{"compound": "GaIn5Sr6", "space_group": "Cmmm, no. 65", "method": "r²SCAN", "incompressibility [GPa]": 31}
{"compound": "K3Nb(O2)4", "space_group": "I-42m", "method": "r²SCAN", "incompressibility [GPa]": 38}
{"compound": "rhodium triantimonide", "space_group": "Im-3, no. 204", "method": "r²SCANh", "incompressibility [GPa]": 101, "lab value": "bulk modulus = 95 GPa (skutterudite)"}
{"compound": "Ga2TeSeCl2", "space_group": "P21, no. 4", "method": "r²SCAN", "incompressibility [GPa]": 15}
{"compound": "Sn9YCa2", "space_group": "P4/mmm, no. 123", "method": "r²SCAN", "incompressibility [GPa]": 54}
{"compound": "Pt6Pd5Mn", "space_group": "Immm, no. 71", "method": "r²SCAN", "incompressibility [GPa]": 217}
{"compound": "W2Tc5Ge2", "space_group": "I4/mmm", "method": "r²SCAN", "incompressibility [GPa]": 278}
{"compound": "AlLaCa2O", "space_group": "P4/mmm, no. 123", "method": "r²SCAN", "incompressibility [GPa]": 61}
{"compound": "VTi5C5", "space_group": "C2/m, no. 12", "method": "r²SCAN", "incompressibility [GPa]": 236}
{"compound": "Ti3WZrC5", "space_group": "R3m, no. 160", "method": "PET-MAD-S 1.6 (machine-learned potential)", "incompressibility [GPa]": 238}
{"compound": "Ni8Co2V", "space_group": "C2/m, no. 12", "method": "r²SCAN", "incompressibility [GPa]": 220}
{"compound": "Ca6Sn2O", "space_group": "P-3m1", "method": "r²SCAN", "incompressibility [GPa]": 41}
{"compound": "ordered BaTe0.75Se0.25", "space_group": "Cmmm, no. 65", "method": "r²SCAN+rVV10", "incompressibility [GPa]": 34}
{"compound": "Th2SbTe", "space_group": "R-3m, no. 166", "method": "r²SCAN", "incompressibility [GPa]": 83}
{"compound": "Al35Si2P35", "space_group": "P3m1", "method": "r²SCAN", "incompressibility [GPa]": 90}
{"compound": "GaNiBa", "space_group": "P213, no. 198", "method": "r²SCAN", "incompressibility [GPa]": 50}